- Pb2Cs2ClF5 (Imm2, orthorhombic): r²SCAN, of the electrons alone, at long wavelengths linear birefringence 0.106, refractive index 1.711
- TiLi2O3 (Pmmn, orthorhombic): HSE06, of the electrons alone, at long wavelengths linear birefringence 0.317, refractive index 2.050